Calculated properties

r2SCAN+rVV10 run on Rb5UTe5 (C2/m, monoclinic) finished: energy separation to the next valence band of the same spin = 0.00 eV